With DFT-r2SCAN, we obtain for LuHf2Ir3Co3In3 (#44) (remark: not the ground state) a total magnetic moment of 2.45 μB per formula unit.

With revPBE, we obtain for CaLu2CrO6 (R-3) (remark: another spin order may be lower) a total magnetic moment of 2.0 μB per formula unit.